DFT results

Q: What does r2SCAN+rVV10 give for C6H8O5 (P2/c)?
A: The unit cell volume (Z = 4) is 608.0 Å³.

Q: What does DFT-r2SCAN give for CuScO2 (P-6m2)?
A: The unit cell volume is 48.89 Å³ and the number of formula units Z is 1.

Task: estimate the PBE+D3+SOC result for silver subfluoride (Ag2F) (P-3m1).
Answer: unit cell volume 44.51 Å³, number of atoms in the cell 3 and volume per atom 14.84 Å³

Task: estimate the MACE-MPA-0 (machine-learned potential) result for PdIn4 (Ccce).
Answer: unit cell volume 489.9 Å³ and number of atoms in the cell 20

Task: estimate the r2SCAN+rVV10 result for CaF2-type NiSi2.
Answer: unit cell volume 155.4 Å³ and number of formula units Z 4

Q: What does MACE-MPA-0 (machine-learned potential) give for TiP-type ZrP?
A: The unit cell volume (8 atoms) is 149.0 Å³.

Task: estimate the DFT-PBE result for InGaSc2Al4O12 (P-1).
Answer: unit cell volume (20 atoms) 215.2 Å³

Task: estimate the DFT-PBEsol result for Ta3Mo5 (Pmmm).
Answer: unit cell volume 128.4 Å³ and number of atoms in the cell 8